Simulation summary

crystal, symmetry, theory, result
Li2Mg3BeIn2Te8, "P-4, no. 81", r2SCAN+rVV10, cell volume V 502.6 Å³; number of formula units Z 1
TlAsTe2, R3m, PBEsol, "unit cell volume (hexagonal axes, 12 atoms) 355.4 Å³; volume per atom 29.62 Å³"
InGa3Al4N8, "P3m1, no. 156", PET-MAD-S 1.6 (machine-learned potential), unit-cell volume 182.2 Å³; number of formula units Z 1
cubic PbTiO3, Pm-3m, PBE, conventional cell volume 62.41 Å³; number of formula units Z 1